(100) Ni₂Sc₂Si surface (space group Immm), d_slab = 7.8 Å by r2SCAN => mean density of states in a window of roughly ±0.2 eV centred on E_F 0.734 states/eV per atom
CuAu (space group I4₁/amd) by LDA => mean density of states in a window of roughly ±0.2 eV centred on E_F 0.290 states/eV per atom, average v_F 10.44 10⁵ m/s
Zr₂NbC (space group Cmcm) by r2SCAN => mean density of states in a window of roughly ±0.2 eV centred on E_F 0.806 states/eV per atom
HfNb2Sn (space group P21/m) by r2SCAN => mean density of states in a window of roughly ±0.2 eV centred on E_F 0.790 states/eV per atom
Nb₂Ta₂CN₃ (space group Amm2) by PBEsol => mean density of states in a window of roughly ±0.2 eV centred on E_F 0.400 states/eV per atom, modulus of rigidity (Hill average) 217.6 GPa, Young's modulus (Voigt–Reuss–Hill average) 536.7 GPa, Poisson's ratio (Hill) 0.233, polycrystalline P-wave velocity 7.346 km s⁻¹, speed of sound (shear waves, polycrystal) 4.334 km s⁻¹
Pd₃Nb₂ (space group Immm), -3% uniaxial deformation along [010] by r2SCAN => mean density of states in a window of roughly ±0.2 eV centred on E_F 0.688 states/eV per atom, E_strain 7.110 meV atom⁻¹, longitudinal stress in uniaxial tension (+) or compression (−) -4.849 GPa
Pd₂SrSb (space group R-3m) by r2SCAN => mean density of states in a window of roughly ±0.2 eV centred on E_F 0.428 states/eV per atom, average v_F 6.126 10⁵ m/s, ħω_p (directional average) 4.834 eV, basal-plane Drude plasma energy ħω_p 5.842 eV, Drude plasma energy ħω_p along the c axis 1.354 eV, orientation-averaged ρλ product 16.71 10⁻¹⁶ Ω m²
CuMo₃V₄ (space group P4/mmm) by r2SCAN => mean density of states in a window of roughly ±0.2 eV centred on E_F 0.982 states/eV per atom